r2SCAN+rVV10 gives BaCuSn2Se4 (Cmcm) a Ba 5p PDOS per atom integrated over occupied states of 6.0, a band center ε_5p − EF of occupied Ba states of -13.35 eV, a Cu 3d PDOS per atom integrated over occupied states of 9.8, a band center ε_3d − EF of occupied Cu states of -2.11 eV, a Sn 5s PDOS per atom integrated over occupied states of 1.8 and a band center ε_5s − EF of occupied Sn states of -6.03 eV.
r2SCAN shifted to the HSE06 gap predicts that CdNbO3F (P21/m, no. 11) has a direct optical absorption onset E_onset at 1 μm⁻¹ of 5.51 eV, a calculated blueshift of the absorption onset from the bandgap of 0.18 eV, a direct optical absorption onset E_onset at 10 μm⁻¹ of 5.81 eV, an absorption coefficient at 589 nm from direct transitions of 0.00 per μm and a maximum theoretical PV efficiency for a 0.5-micrometer-thick absorber (direct absorption only) of 0.0 %.